Compound; Space group; Theory; Product of resistivity and electron mean free path along the least favourable axis [×10⁻¹⁶ Ω m²]
Ca₂YCu₂Al₇; R-3m; r²SCAN; 30.4